Calculated properties

1. TaV3O10 (space group Pc): Meep, on r²SCAN+U with the gap of HSE06 extinction ratio of the wire-grid polariser at a wavelength of 248 nm 47.0 dB, pass-axis transmittance of the wire grid at 248 nm 42 %
2. 1T-ZrTe2 (space group P-3m1): Meep, on r²SCAN+D4 extinction ratio of the wire-grid polariser at a wavelength of 248 nm 30.0 dB, pass-axis transmittance of the wire grid at 248 nm 45 %
3. bismuth pyrotitanate (space group Ima2), gap: HSE06, wavelength: 248, period: 100, width: 30, height: 150: an index that was given by hand (remark: with an index that was given by hand) extinction ratio of the wire-grid polariser at a wavelength of 248 nm 49.6 dB, pass-axis transmittance of the wire grid at 248 nm 42 %, film refractive index at 248 nm 2.71, film k at 248 nm 1.53